Calculations on PaUTi (P6/mmm) with r2SCAN, intrinsic part, bands filled at 300 K yield a σSH (r2SCAN, spin ∥ spin current) of 486 ħ/e S/cm and an intrinsic spin Hall conductivity calculated with r²SCAN of 34 ħ/e S/cm.

Calculations on Hf6CN3 (Pm) with r2SCAN, intrinsic part, bands filled at 300 K yield a σSH (r2SCAN, spin ∥ spin current) of 71 ħ/e S/cm and an intrinsic spin Hall conductivity calculated with r²SCAN of -264 ħ/e S/cm.